First-principles data

Within r²SCAN, Ba2Ti3Ru4O18 in P21/c is found to have a net spin moment of 0.00 μ_B/atom.

Mg₄Se₃Te in R3m, no. 160 was studied in r2SCAN+rVV10 shifted to the HSE06 gap, where its calculated absorption threshold measured from the band-gap energy equals 0.95 eV, its threshold energy for direct absorption of 10 per micrometer equals 4.56 eV, its absorption coefficient at 589 nm from direct transitions equals 0.00 per μm and its ideal solar cell efficiency for a 0.5 μm thick absorber with direct absorption only equals 4.1 %.